Calculated properties

compound	space group	case	functional	remark	surface energy [J/m²]
MgSc3Zn (110) surface	Cmcm	t_film = 9.1 Å	WC	doubtful: it includes the strain energy of another functional's geometry	1.29
CoMnO8P2 (10-1) surface	P21/m	terminated by 2 O, with O beneath	r2SCAN+U	-	0.50
NbZr2 (001) surface	P4/nmm	t_film = 11.3 Å	DFT-PBEsol	-	1.61
MgAs2O6	P-31m	(10-12) surface	DFT-r2SCAN	-	0.92